| Crystal | Symmetry | Method | Result |
|---|---|---|---|
| cubic CuNi4GaSe8 | F-43m, cubic | MACE-MPA-0 (machine-learned potential) | unit cell volume (Z = 4) 1076 Å³ |
| tetragonal NbTiN2 | P4/mmm, tetragonal | PBE | unit cell volume (4 atoms) 41.31 Å³ |
| tetragonal Ni4Pt5Cu | P4/mmm, tetragonal | PBEsol | unit cell volume (Z = 1) 129.3 Å³ |
| trigonal In2B4As3Bi3 | P3m1, trigonal | r2SCAN | unit cell volume (Z = 1) 264.5 Å³ |
| rock-salt NbC | - | PBE | unit cell volume (Z = 4) 91.51 Å³ |
| monoclinic CePO4 | P21/c, monoclinic | r²SCAN+D4 | unit cell volume 299.5 Å³; number of atoms in the cell 24 |
| monoclinic YbSiO2(OH)2 | P21/c, monoclinic | r²SCAN+rVV10 | unit cell volume 342.4 Å³; number of atoms in the cell 32 |
| monoclinic SnSi6C | Pm, monoclinic | HSE06 | unit cell volume (8 atoms) 147.8 Å³ |
| rhombohedral Ga4Y3N7 | R3m, rhombohedral | r2SCAN | unit cell volume (hexagonal axes) 596.0 Å³; number of atoms in the cell 42 |
| K4V5O14 | C2 | r²SCAN+rVV10 | unit cell volume (Z = 2) 744.7 Å³ |
| Ca4HfAs4 | P-43n | r2SCAN | unit cell volume (72 atoms) 1974 Å³; volume per atom 27.42 Å³ |
| Se | C2/m | PBEsol+D3 | unit cell volume 103.4 Å³; number of atoms in the cell 4 |
| tetragonal Ta3WV4Ge4 | I4mm, tetragonal | r2SCAN | unit cell volume 359.4 Å³; number of formula units Z 2 |
| orthorhombic Ti4CuAu3 | Amm2, orthorhombic | r2SCAN | unit cell volume (Z = 2) 260.3 Å³ |
| InNbO4 | I-4m2 | optB86b-vdW | unit cell volume 171.5 Å³; number of formula units Z 2 |
| triclinic Fe15O16 | P1, triclinic | r²SCAN+U | unit cell volume 324.6 Å³; number of atoms in the cell 31; volume per atom 10.47 Å³ |